Calculated properties

antiperovskite Lu3InN (Pm-3m)
functional: r2SCAN
resistivity at 300 K of a square wire 8 nm wide in r2SCAN: 51.9 μΩ cm